Simulation summary

Calculations on Ta3Co4Ge2Si2 (space group Immm, No. 71) with PBEsol+DMFT yield an electronic heat capacity coefficient γ of 12.14 mJ/(mol K²). With r²SCAN, we obtain for VMoP2 (space group P-3m1) an energy above hull of 25 meV/atom, a cohesive energy of 5.06 eV/atom, a states at Fermi level of 0.45 per eV per atom, an unenhanced Sommerfeld coefficient of 4.24 mJ/(mol K²) and a density of 6.28 g/cm³. Calculations on Cr2Al (space group I4/mmm, No. 139) with r²SCAN yield an isochoric heat capacity (50 K) of 5.4 J/(mol K), an isochoric heat capacity (100 K) of 28.5 J/(mol K), an isochoric heat capacity (200 K) of 56.1 J/(mol K), an isochoric heat capacity (298 K) of 65.4 J/(mol K), an isochoric heat capacity (600 K) of 72.3 J/(mol K) and an isochoric heat capacity (1000 K) of 73.8 J/(mol K). Calculations on Na2MnTi2Te6 (space group C2/m, No. 12) with r2SCAN+rVV10 yield an energy above hull of 46 meV/atom, a cohesive energy of 3.61 eV/atom, a states at Fermi level of 0.18 per eV per atom, an unenhanced Sommerfeld coefficient of 4.6 mJ/(mol K²), a density of 5.13 g/cm³ and a formation energy with spin-orbit coupling of -0.825 eV/atom. Calculations on V3Cr2Ni (space group P4/mmm, No. 123) with r²SCAN yield an energy above hull of 77 meV/atom, a cohesive energy of 4.31 eV/atom, a states at Fermi level of 0.70 per eV per atom, an unenhanced Sommerfeld coefficient of 9.84 mJ/(mol K²) and a density of 6.97 g/cm³. With r²SCAN, we obtain for Pd2PtBi (space group Pmma, No. 51) an energy above hull of 36 meV/atom, a cohesive energy of 4.21 eV/atom, a states at Fermi level of 0.39 per eV per atom, an unenhanced Sommerfeld coefficient of 3.72 mJ/(mol K²), a density of 14.67 g/cm³ and a formation energy with spin-orbit coupling of -0.090 eV/atom. With PBEsol+DMFT, we obtain for Ta4Ni3 (space group P6/mmm, No. 191) an electronic heat capacity coefficient γ of 16.548 mJ/(mol K²). With r2SCAN, harmonic, we obtain for RaSrGe (space group Pnma, No. 62) a ratio of the lowest phonon gap's upper edge to its lower (1 if there is no gap) by r2SCAN of 1, a zero-point energy by r2SCAN of 15.6 meV per atom and a vibrational entropy at 298 K by r2SCAN of 151.5 J/(mol K). Calculations on LuRu3B (space group Pm-3m) with PBEsol+DMFT yield an electronic heat capacity coefficient γ of 21.320 mJ/(mol K²). With r2SCAN+rVV10, we obtain for CsNaMnS3 (space group Cmcm, No. 63) an energy above hull of 81 meV/atom, a cohesive energy of 3.52 eV/atom, a states at Fermi level of 0.23 per eV per atom, an unenhanced Sommerfeld coefficient of 3.30 mJ/(mol K²) and a density of 3.40 g/cm³. Calculations on Mn5Ir4 (space group I4/mmm) (at 12 GPa) with PBEsol+DMFT (remark: not the ground state) yield an electronic heat capacity coefficient γ of 55.026 mJ/(mol K²). With r²SCAN, we obtain for LaY2Mg3Ir2Pd (space group Amm2, No. 38) an energy above hull of 3 meV/atom, a cohesive energy of 4.65 eV/atom, a states at Fermi level of 0.58 per eV per atom, an unenhanced Sommerfeld coefficient of 12.24 mJ/(mol K²), a density of 7.58 g/cm³ and a formation energy with spin-orbit coupling of -0.678 eV/atom.